{"formula": "ZrP2O6H2", "sg": "P-3m1", "case": "+0.8% biaxial strain in the (0001) plane", "xc": "HSE06+D3", "remark": "doubtful", "hole eff. mass (directional harmonic avg.) [m_0]": 1.881}
{"formula": "C₁₀H₆Te₂", "sg": "P1̄", "case": "-3.6% biaxial (001) strain at constant perpendicular cell length", "xc": "rVV10", "hole eff. mass (directional harmonic avg.) [m_0]": 1.286, "E_strain [meV/atom]": 3.853, "mean in-plane stress σ∥ (positive = tensile) [GPa]": -1.647}
{"formula": "BaYAgSTeSe", "sg": "Cmc2₁", "xc": "r2SCAN meta-GGA", "hole eff. mass (directional harmonic avg.) [m_0]": 0.460, "modulus of rigidity (Hill average) [GPa]": 26.86, "modulus of elasticity (Hill average) [GPa]": 67.58, "highest zone-center phonon frequency of the computed cell [1/cm]": 239.7, "mixing energy relative to BaYAgSSe₂ and BaYAgSTe₂ in the Cmcm structure [meV/atom]": 6.559, "Poisson's ratio (Voigt–Reuss–Hill average)": 0.258}
{"formula": "ordered Mo₀.₇₅W₀.₂₅Te₂", "sg": "Imm2", "case": "biaxially strained by +1.5% in the (010) plane", "xc": "rev-vdW-DF2", "hole eff. mass (directional harmonic avg.) [m_0]": 1.317, "E_strain [meV/atom]": 5.071, "mean in-plane stress σ∥ (positive = tensile) [GPa]": 2.154}
{"formula": "ordered Cs₀.₅Rb₁.₅PdTe₂", "sg": "C2", "xc": "optB88-vdW", "hole eff. mass (directional harmonic avg.) [m_0]": 0.599}
{"formula": "Li₂MgPbSe₃S", "sg": "P1", "xc": "r2SCAN meta-GGA", "hole eff. mass (directional harmonic avg.) [m_0]": 0.576}
{"formula": "MgCdZn3Se5", "sg": "R3m", "xc": "SG4", "hole eff. mass (directional harmonic avg.) [m_0]": 0.325}
{"formula": "KBa₂O₆I", "sg": "R3̄", "case": "under uniaxial strain of +1.6% in the [112̄0] direction, other dimensions fixed", "xc": "DFT (PBEsol)", "remark": "doubtful", "hole eff. mass (directional harmonic avg.) [m_0]": 2.225}
{"formula": "CsTiO₆Br", "sg": "P312", "xc": "TASK", "remark": "doubtful", "hole eff. mass (directional harmonic avg.) [m_0]": 3.449}
{"formula": "MgB₄", "sg": "Pnma", "xc": "MS-PBEl", "hole eff. mass (directional harmonic avg.) [m_0]": 0.270}
{"formula": "ordered Mg₀.₂Zn₀.₈S₀.₂Se₀.₈", "sg": "R3m", "xc": "r2SCAN+SOC", "hole eff. mass (directional harmonic avg.) [m_0]": 0.368}
{"formula": "MgSnPSb", "sg": "I2₁2₁2₁", "xc": "DFT (PBEsol)", "hole eff. mass (directional harmonic avg.) [m_0]": 0.144}
{"formula": "HfZrRh2As2", "sg": "R3m", "xc": "DFT (PBEsol)", "hole eff. mass (directional harmonic avg.) [m_0]": 0.321, "modulus of rigidity (Hill average) [GPa]": 62.37, "modulus of elasticity (Hill average) [GPa]": 166.2, "single-crystal elastic constant C11 [GPa]": 255.6, "single-crystal elastic constant C12 [GPa]": 124.3}
{"formula": "ordered Ba₀.₈Sr₀.₂O", "sg": "I4/m", "xc": "DFT (PBEsol)", "hole eff. mass (directional harmonic avg.) [m_0]": 0.943, "modulus of rigidity (Hill average) [GPa]": 39.82, "modulus of elasticity (Hill average) [GPa]": 102.3, "single-crystal elastic constant C11 [GPa]": 136.1, "single-crystal elastic constant C12 [GPa]": 52.55}
{"formula": "BeZn₂STe₂", "sg": "P6₃mc", "xc": "DFT (PBEsol)", "hole eff. mass (directional harmonic avg.) [m_0]": 0.277, "modulus of rigidity (Hill average) [GPa]": 29.84, "modulus of elasticity (Hill average) [GPa]": 76.76, "single-crystal elastic constant C11 [GPa]": 99.84, "single-crystal elastic constant C12 [GPa]": 38.81}
{"formula": "In₄Ga₂Se₅S", "sg": "P3m1", "case": "under 2 GPa", "xc": "r2SCAN+D3(BJ)", "hole eff. mass (directional harmonic avg.) [m_0]": 0.230}
{"formula": "Li₂TeCl₆", "sg": "P3̄1m", "xc": "vdW-DF-cx", "hole eff. mass (directional harmonic avg.) [m_0]": 2.832}
{"formula": "ordered WTe₁.₇₅Se₀.₂₅", "sg": "Cm", "xc": "TPSS", "remark": "doubtful", "hole eff. mass (directional harmonic avg.) [m_0]": 1.400}
{"formula": "C₁₄H₁₂N₂O₄", "sg": "P1̄", "xc": "DFT-LDA", "remark": "doubtful", "hole eff. mass (directional harmonic avg.) [m_0]": 4.750}
{"formula": "Pb2Mg2SSe3", "sg": "P4mm", "case": "at 6 GPa", "xc": "r2SCAN meta-GGA", "hole eff. mass (directional harmonic avg.) [m_0]": 0.344}
{"formula": "KPbCoH6", "sg": "Cm", "xc": "optB86b-vdW", "remark": "doubtful", "hole eff. mass (directional harmonic avg.) [m_0]": 2.011}
{"formula": "GaAl3BAs5", "sg": "R3m", "xc": "HLE17", "hole eff. mass (directional harmonic avg.) [m_0]": 0.149}
{"formula": "CaZn₂TeO₆", "sg": "R3", "xc": "DFT (PBEsol)", "hole eff. mass (directional harmonic avg.) [m_0]": 3.362, "modulus of rigidity (Hill average) [GPa]": 51.98, "modulus of elasticity (Hill average) [GPa]": 138.1, "single-crystal elastic constant C11 [GPa]": 231.3, "single-crystal elastic constant C12 [GPa]": 120.1}
{"formula": "RbKNa₄H₆", "sg": "C2/m", "xc": "r2SCAN meta-GGA", "remark": "doubtful", "hole eff. mass (directional harmonic avg.) [m_0]": 1.776}